Compound	Symmetry	Theory	Mean plasma frequency [eV]
LuTe2	P-3m1, trigonal	r2SCAN+D4, from the Fermi surface	3.73
KBaSnNb3O9	P3m1, trigonal	r2SCAN, from the Fermi surface	3.43
Ag3CdIn4	R-3m, rhombohedral	r2SCAN+rVV10, from the Fermi surface	8.49
ScTiH3	P4/nmm, tetragonal	r2SCAN, from the Fermi surface	3.56
L12 Cu3Al	-	r2SCAN, from the Fermi surface	9.18
ScPo	P63/mmc, hexagonal	r2SCAN, from the Fermi surface	2.76
HfTi2Al4	I4/mmm, tetragonal	r2SCAN, from the Fermi surface	3.24
Ru2CuAl3	Cmmm, orthorhombic	r2SCAN, from the Fermi surface	4.49